First-principles data

| compound | symmetry | method | PDOS(EF) of iron 3d orbitals per eV per atom of Fe | PDOS(EF) of gallium 4s orbitals per eV per atom of Ga | PDOS(EF) of gallium 4p orbitals per eV per atom of Ga | PDOS(EF) of aluminum 3p orbitals per eV per atom of Al |
|---|---|---|---|---|---|---|
| monoclinic Fe6Ga2Al | No. 12 | r²SCAN | 0.31 | 0.050 | 0.20 | 0.18 |